Task: estimate the SevenNet-l3i5 (machine-learned potential) result for SnPbSi2O8 (Pmmm).
Answer: conventional cell volume 131.2 Å³, number of atoms in the cell 12 and volume per atom 10.93 Å³

Q: What does r²SCAN+rVV10 give for C7H10N2O2 (P-1)?
A: The conventional cell volume (Z = 2) is 369.2 Å³.

Task: estimate the r²SCAN+rVV10 result for potassium zinc plutonium chloride (KZnPuCl6) (P-31c).
Answer: conventional cell volume (Z = 2) 516.6 Å³ and volume per atom 28.70 Å³

Task: estimate the PBE result for zeta′-Au5Sn.
Answer: conventional cell volume (hexagonal axes) 340.6 Å³, number of formula units Z 3 and volume per atom 18.92 Å³

Task: estimate the r²SCAN+rVV10 result for silver chromium thiophosphate (AgCrP2S6) (P2/c).
Answer: conventional cell volume 405.4 Å³, number of atoms in the cell 20 and volume per atom 20.27 Å³

Q: What does vdW-DF-cx give for MnNiP2S6 (C2)?
A: The conventional cell volume is 378.5 Å³ and the number of formula units Z is 2.

Task: estimate the SevenNet-0 (machine-learned potential) result for CaRh2GeP (I4mm).
Answer: conventional cell volume (10 atoms) 173.4 Å³

Q: What does HSE06 give for the Y-Zr-In compound YZrIn4 (F-43m)?
A: The conventional cell volume is 564.5 Å³ and the number of formula units Z is 4.

Task: estimate the r²SCAN result for cesium lutetium gallium fluoride (CsLuGaF7) (P4mm).
Answer: conventional cell volume (Z = 1) 179.2 Å³

Task: estimate the PBEsol+D3 result for RbCuC2 (P42/mmc).
Answer: conventional cell volume (8 atoms) 191.0 Å³ and volume per atom 23.87 Å³

Task: estimate the SG4 result for InGa2P3 (P3m1).
Answer: conventional cell volume 130.0 Å³, number of formula units Z 1 and volume per atom 21.67 Å³

Task: estimate the r²SCAN+rVV10 result for lanthanum gold tin telluride (LaAuSnTe3) (P2_1/m).
Answer: conventional cell volume 373.9 Å³ and number of atoms in the cell 12

Task: estimate the N12 result for the Hf-Mn-Cu-Zn compound HfMn3CuZn (R3m).
Answer: conventional cell volume (hexagonal axes, Z = 3) 230.7 Å³

Task: estimate the PBEsol result for RuSTe (Cm).
Answer: conventional cell volume (Z = 6) 354.7 Å³

Q: What does PBEsol give for Mo3RuGe4 (R3)?
A: The conventional cell volume (hexagonal axes, Z = 3) is 356.0 Å³.

Task: estimate the PBE result for iron cobalt carbide (FeCo2C) (Pnma).
Answer: conventional cell volume 148.5 Å³, number of formula units Z 4 and volume per atom 9.280 Å³

Task: estimate the r²SCAN result for SrSnAs2 (P21/c).
Answer: conventional cell volume 494.6 Å³, number of atoms in the cell 16 and volume per atom 30.91 Å³

Task: estimate the PBEsol result for ZrRh3Ge2 (P63/mmc).
Answer: conventional cell volume (Z = 2) 180.4 Å³

Q: What does r²SCAN give for sodium silver actinium fluoride (NaAg2AcF8) (I422)?
A: The conventional cell volume is 363.8 Å³ and the number of atoms in the cell is 24.

Task: estimate the revPBE+D3(BJ) result for cassiterite (tin dioxide).
Answer: conventional cell volume (Z = 2) 74.87 Å³

Q: What does r²SCAN give for lanthanum magnesium niobium oxide (La3Mg2NbO9) (P-3m1)?
A: The conventional cell volume is 187.5 Å³ and the number of formula units Z is 1.

Task: estimate the PET-OMAD-S (machine-learned potential) result for CdMgSe2 (P3m1).
Answer: conventional cell volume 108.7 Å³ and number of formula units Z 1

Task: estimate the r²SCAN result for the Cs-Tl-Pb compound CsTl2Pb (P2_1/m).
Answer: conventional cell volume 309.8 Å³ and number of formula units Z 2

Q: What does PBEsol give for yttrium palladium arsenide (YPdAs) (P6_3mc)?
A: The conventional cell volume is 115.8 Å³, the number of atoms in the cell is 6 and the volume per atom is 19.30 Å³.

Q: What does r²SCAN+rVV10 give for uranyl selenite (UO2(SeO3)) (P2_1/m)?
A: The conventional cell volume (14 atoms) is 207.2 Å³ and the volume per atom is 14.80 Å³.

Task: estimate the AM05 result for copper tin silicide (Cu6SnSi) (Pmm2).
Answer: conventional cell volume 101.2 Å³ and number of atoms in the cell 8

Q: What does PBEsol give for molybdenum niobium arsenide (MoNbAs3) (C2/m)?
A: The conventional cell volume (20 atoms) is 355.1 Å³.

Task: estimate the PBEsol result for palmierite-type Ba3Nb2O8 (R-3m).
Answer: conventional cell volume (hexagonal axes) 662.3 Å³ and number of formula units Z 3

Q: What does r²SCAN+rVV10 give for NaBeAs (P4/nmm)?
A: The conventional cell volume (Z = 2) is 102.2 Å³.

Q: What does r²SCAN give for Ti3Ag2Al (P4/mmm)?
A: The conventional cell volume (Z = 1) is 99.12 Å³ and the volume per atom is 16.52 Å³.

Q: What does r²SCAN+rVV10 give for rubidium thallium bismuth sulfide (RbTlBi2S4) (R-3m)?
A: The conventional cell volume (hexagonal axes, 24 atoms) is 661.0 Å³ and the volume per atom is 27.54 Å³.

Task: estimate the r²SCAN result for lanthanum copper oxysulfide (LaCuOS) (P4/nmm).
Answer: conventional cell volume (Z = 2) 135.2 Å³ and volume per atom 16.90 Å³